Formula & Space group & Theory & Density of states at the Fermi energy [per eV per atom] \\
\hline
V$_{7}$Ga$_{3}$ intermetallic & C2/m, #12 & r2SCAN meta-GGA & 0.55 \\
BaCa$_{2}$Au$_{2}$ intermetallic & Cmc2$_{1}$, #36 & r2SCAN meta-GGA & 0.64 \\
Sr$_{2}$MgSbO$_{6}$ & Fm-3m, #225 & r2SCAN meta-GGA & 0.40 \\
Cu$_{2}$Al$_{5}$ intermetallic & C2/c, #15 & r2SCAN meta-GGA & 0.24 \\
CaPdZn11 & C2/m & r2SCAN meta-GGA & 0.32 \\
scandium rhodium antimonide ScRh$_{3}$Sb$_{2}$ & C2/m, #12 & r2SCAN meta-GGA & 0.46 \\
Y$_{4}$NiRh intermetallic & C2/c, #15 & r2SCAN meta-GGA & 0.93 \\
Ir3Ge7 & Im-3m & r2SCAN meta-GGA & 0.066 \\
strontium tantalum oxide Sr$_{3}$TaO$_{6}$ & P2$_{1}$/c, #14 & r2SCAN meta-GGA & 0.35 \\
Zr$_{5}$Mn intermetallic & C2/m, #12 & r2SCAN meta-GGA & 1.32 \\
Sr$_{3}$Au$_{2}$In$_{3}$ intermetallic & Cmcm, #63 & r2SCAN meta-GGA & 0.67 \\
gadolinium yttrium nitride Gd$_{5}$YN$_{6}$ & C2/m, #12 & r2SCAN meta-GGA & 0.022 \\
palladium antimonide PdSb$_{4}$ & P2$_{1}$/c, #14 & r²SCAN+rVV10 & 0.35 \\
Ca2PaH8 & Immm & r2SCAN meta-GGA & 0.14 \\
Nd5Co19B6 & P6/mmm & r2SCAN meta-GGA & 0.53 \\
Rh$_{3}$PdPt$_{12}$ intermetallic & P4/mmm, #123 & r2SCAN meta-GGA & 1.27 \\